DFT results

CuAu2Te4 in C2/m by PET-OMAD-S (machine-learned potential) -> volume of the conventional unit cell (14 atoms) 331.9 Å³
Zr4Ga3Al in Pmm2 by PET-OMat-S (machine-learned potential) -> conventional cell volume 157.0 Å³, number of formula units Z 1
Sc3MgSi in Cmce by DFT (r2SCAN) -> volume of the unit cell 891.6 Å³, number of formula units Z 8
Hf4CN3 in Cmmm by AM05 -> volume of the conventional unit cell (Z = 2) 184.1 Å³